{"compound": "AcSbF8", "space_group": "P21/m", "method": "r2SCAN", "hole mass (along b) [m_e]": 12}
{"compound": "V9O22", "space_group": "P21", "method": "r²SCAN+U", "hole mass (along a) [m_e]": 16, "hole mass (along b) [m_e]": 18}
{"compound": "Ge2Ta2O7", "space_group": "Cmc21", "method": "r2SCAN", "hole mass (along a) [m_e]": 1.2, "hole mass (along c) [m_e]": 3.0, "hole mass (along b) [m_e]": 29}
{"compound": "K2NiF4-type barium orthoplumbate", "method": "r2SCAN", "hole mass (in the ab plane) [m_e]": 2.0, "hole mass (along c) [m_e]": 2.2}
{"compound": "CaNiIO6", "space_group": "P312", "method": "r2SCAN", "hole mass (in the ab plane) [m_e]": 3.5, "hole mass (along c) [m_e]": 10}
{"compound": "MgAlCrS4", "space_group": "Imma", "method": "r2SCAN", "hole mass (along b) [m_e]": 2.0, "hole mass (along c) [m_e]": 3.0, "hole mass (along a) [m_e]": 4.7}
{"compound": "PbMnInCl5", "space_group": "C2/c", "method": "r²SCAN+U+rVV10", "hole mass (at 8° from [101]) [m_e]": 6.5, "hole mass (along b) [m_e]": 9.4, "hole mass (at 2° from [10−1]) [m_e]": 20}
{"compound": "PrNdGeI2", "space_group": "P3m1", "method": "r²SCAN+rVV10", "hole mass (in the ab plane) [m_e]": 0.77, "hole mass (along c) [m_e]": 7.5}